compound  space group  theory  remark  result
Ge3AsP3  Pnma, no. 62  hybrid DFT (HSE06)  -  conventional cell volume (28 atoms) 786.0 Å³
Ag5Al3  P3m1, no. 156  PET-OMat-S (machine-learned potential)  -  unit-cell volume 137.9 Å³; number of formula units Z 1
C16H12FeO2Se  P-1  r2SCAN+rVV10  -  unit cell volume (Z = 2) 686.1 Å³
Mg2Al  C2/c, no. 15  DFT-PBEsol  -  cell volume (Z = 4) 241.3 Å³
MnBi  P63/mmc  AM05  -  cell volume V (Z = 2) 86.92 Å³
K4H2ClBr  P2/m, no. 10  r2SCAN+D4  -  volume of the conventional unit cell 225.1 Å³; number of formula units Z 1
Cd5ZnTe6  C2/m, no. 12  DFT-PBE  -  unit cell volume 698.9 Å³; number of atoms in the cell 24
NaBaBi  F-43m, no. 216  DFT-PBE  -  volume of the conventional unit cell (12 atoms) 525.0 Å³
LaPdSi3  I4mm, no. 107  DFT (r2SCAN)  -  unit-cell volume (Z = 2) 183.9 Å³
SiB2O5  C2, no. 5  DFT (r2SCAN)  -  unit cell volume (32 atoms) 310.1 Å³
CuPS3  P42/mnm, no. 136  SCAN+rVV10  -  unit-cell volume (20 atoms) 405.6 Å³
hexagonal dilithium peroxide  P63/mmc, no. 194  DFT (r2SCAN)  -  conventional cell volume (8 atoms) 63.68 Å³; volume per atom 7.960 Å³
MnNb2Ge  Ama2  hybrid DFT (HSE06)  doubtful: a missing or small moment may come from starting with too little spin, or none  unit cell volume (Z = 4) 237.5 Å³; volume per atom 14.85 Å³
Sn6TeS8  Cm, no. 8  rev-vdW-DF2  -  unit cell volume (Z = 2) 728.0 Å³
tetragonal calcium titanium trioxide perovskite  -  SevenNet-0 (machine-learned potential)  -  cell volume V (Z = 4) 229.9 Å³
MnFeAl2  Fm-3m, no. 225  DFT-PBE  -  unit cell volume (Z = 4) 198.7 Å³